First-principles data

DFT (r2SCAN) run on Sc3BeC4 (Immm, orthorhombic) finished: total spin moment per formula unit = 0.00 μB
DFT (r2SCAN) run on Cs2Ti3O7 (P-421m, tetragonal) finished: total spin moment per formula unit = 0.00 μB
DFT (r2SCAN) run on Rb3CuAg2Sb2 (C2/m) finished: total spin moment per formula unit = 0.00 μB
DFT (r2SCAN) run on ScZrP2 (R-3m, rhombohedral) finished: total spin moment per formula unit = 0.00 μB
DFT (r2SCAN) run on MgF2 (P-31m) finished: total spin moment per formula unit = 0.00 μB
DFT (PBEsol) run on Na4CuPdF8 (P-1, triclinic) (remark: another spin order may be lower) finished: total spin moment per formula unit = 1.00 μB
PBEsol+SOC run on CdMnSn (P4/nmm, tetragonal) (remark: not the ground state) finished: total spin moment per formula unit = 0.00 μB
DFT (r2SCAN) run on Mg6V4As2O21 (C2, monoclinic) finished: total spin moment per formula unit = 0.00 μB
DFT (PBEsol) run on YCu8Ga7O16 (C2/m, monoclinic) finished: total spin moment per formula unit = 0.00 μB
DFT (r2SCAN) run on CsPt2P (P4/nmm, tetragonal) finished: total spin moment per formula unit = 0.00 μB
DFT (PBEsol) run on MnSn (P6/mmm, hexagonal) (remark: other calculations of this phase find no net moment) finished: total spin moment per formula unit = 2.12 μB
DFT (r2SCAN) run on PaGa (Cmcm) finished: total spin moment per formula unit = 0.00 μB
DFT-LDA run on MnPtCoSn (F-43m, cubic) finished: total spin moment per formula unit = 5.10 μB
r2SCAN+rVV10 run on BiZn3O3F5 (P2/m, monoclinic) finished: total spin moment per formula unit = 0.00 μB
DFT (r2SCAN) run on Mg3VRh4 (P4/mmm, tetragonal) finished: total spin moment per formula unit = 0.00 μB
DFT (r2SCAN) run on NaCeP2S6 (P-1, triclinic) finished: total spin moment per formula unit = 1.0 μB